DFT results

hexagonal Os3Mo (space group P63/mmc)
functional: r²SCAN
conventional cell volume: 115.0 Å³
number of atoms in the cell: 8

monoclinic SnCSi8 (space group Cm)
functional: PBEsol
conventional cell volume (Z = 2): 373.8 Å³
volume per atom: 18.69 Å³

hexagonal TiAlSiN (space group P63mc)
functional: SCAN+rVV10
conventional cell volume: 95.75 Å³
number of atoms in the cell: 8

wurtzite-stannite CdCu2SiS4
functional: rev-vdW-DF2
conventional cell volume: 308.2 Å³
number of formula units Z: 2

Ti5Sb3 (space group Pnma)
functional: r²SCAN
conventional cell volume (32 atoms): 612.5 Å³

SnCN2 (space group P63/mmc)
functional: PBEsol
conventional cell volume (Z = 2): 128.8 Å³

trigonal PtAg2F6 (space group P-3m1)
functional: rev-vdW-DF2
conventional cell volume: 119.4 Å³
number of atoms in the cell: 9

trigonal AlFe4Ge (space group P3m1)
functional: r²SCAN
conventional cell volume: 73.62 Å³
number of formula units Z: 1

rhombohedral Mo3Ti (space group R-3m)
functional: PET-OMAD-S (machine-learned potential)
conventional cell volume (hexagonal axes): 183.0 Å³
number of formula units Z: 3

hexagonal ZnHgS2 (space group P63mc)
functional: Stillinger-Weber (force field)
conventional cell volume: 357.0 Å³
number of formula units Z: 4

hexagonal W2NbCN2 (space group P-6m2)
functional: r²SCAN
conventional cell volume: 63.01 Å³
number of atoms in the cell: 6

CsCl-type indium monoselenide
functional: PET-MAD-S 1.6 (machine-learned potential)
conventional cell volume: 46.68 Å³
number of formula units Z: 1

trigonal In3P2Sb (space group P3m1)
functional: LDA
conventional cell volume: 165.7 Å³
number of atoms in the cell: 6

Mg2CdZnO4 (space group Amm2)
functional: PET-OMAD-S+D3(BJ) (machine-learned potential)
conventional cell volume (16 atoms): 202.2 Å³

rhombohedral ordered BaTe0.5S0.5 (space group R3m)
functional: r2SCAN+rVV10
conventional cell volume (hexagonal axes, 12 atoms): 450.7 Å³

monoclinic CdPO2F (space group P21/m)
functional: SevenNet-0+D3(BJ) (machine-learned potential)
remark: doubtful: it relaxed to a cell whose proportions differ from the given one's by over 8%
conventional cell volume: 147.3 Å³
number of formula units Z: 2